Simulation summary

At the r2SCAN+rVV10 level, the orthorhombic SrZrO$_{3}$(010)/PbZrO$_{3}$(001) interface shows a work of separation of 2.76 J/m², a shortest distance across of 2.06 Å and an interface dipole of -1.29 eV.
At the r2SCAN+rVV10 level, the Ta(110)/Sr$_{2}$Ta$_{2}$O$_{7}$(010) interface (remark: this method failed a lab check: work of separation) shows a work of separation of 1.55 J/m².
At the r2SCAN+rVV10 level, Cd(0001) on Ta2C(01−12) (anti-CdI2 structure) shows a work of separation of 2.61 J/m², a work of adhesion (at most twice the metal's surface energy) of 0.92 J/m², a contact angle of 0 degrees and a spacing of 2.06 Å.
According to r2SCAN+rVV10, Pm-3m TiRu(100) on P42/mnm Ti2N(110), fit 3 has a work of separation of 5.88 J/m², a shortest distance across of 2.40 Å and a contact potential of 0.527 eV.
At the r2SCAN+rVV10 level, the Ni$_{2}$B(211)/Ni$_{2}$Si(100) interface shows a work of separation of 4.52 J/m², a shortest distance across of 2.03 Å and a contact potential of 0.70 eV.
At the r2SCAN+rVV10 level, the SnO$_{2}$(110)/GaP(110) interface shows a work of separation of 1.44 J/m², a shortest distance across of 1.67 Å and an interface dipole of 1.03 eV.
At the r2SCAN+rVV10 level, the Sn(110)/Ag$_{2}$SiO$_{3}$(011) interface (remark: this method failed a lab check: work of separation) shows a work of separation of 1.68 J/m².
According to r2SCAN+rVV10, the HoRh(111)/B$_{6}$O(0001) interface (remark: this method failed a lab check: work of separation) has a work of separation of 3.95 J/m².
At the r2SCAN+rVV10 level, the VB$_{2}$(10$\bar{1}$1)/NiSi(001) interface shows a work of separation of 2.90 J/m², a shortest distance across of 2.04 Å and a contact potential of 0.109 eV.
At the r2SCAN+rVV10 level, the NdHg(100)/Ta$_{2}$Si(211) interface shows a work of separation of 3.02 J/m², a shortest distance across of 2.92 Å and a contact potential of -1.32 eV.
According to r2SCAN+rVV10, the Ta$_{2}$Ni(110)/Ti$_{2}$O(10$\bar{1}$0) interface has a work of separation of 5.13 J/m², a shortest distance across of 2.66 Å and a contact potential of 0.18 eV.
At the r2SCAN+rVV10 level, I4/mmm In(110) on Pm-3m TbMg(110), fit 4 shows a work of separation of 2.04 J/m², a shortest distance across of 2.99 Å and a contact potential of 0.418 eV.
According to r2SCAN+rVV10, the NiSi(011)/Zr(10$\bar{1}$0) interface has a work of separation of 5.09 J/m², a shortest distance across of 2.68 Å and a contact potential of 0.935 eV.
According to r2SCAN+rVV10, P4/nmm Bi2OS2(001) on F-43m InAs(100) has a work of separation of 0.37 J/m² and a shortest distance across of 2.84 Å.
At the r2SCAN+rVV10 level, I4mm BaSrTi2O6(110) [perovskite (100)] on I-42d ZnSnP2(100) shows a work of separation of 0.37 J/m², a shortest distance across of 1.67 Å and an interface dipole of -3.59 eV.
At the r2SCAN+rVV10 level, Ca(111)/Ti-terminated TiB$_{2}$(0001) shows a work of separation of 2.25 J/m², a work of adhesion (at most twice the metal's surface energy) of 1.12 J/m², a contact angle of 0 degrees and a spacing of 2.85 Å.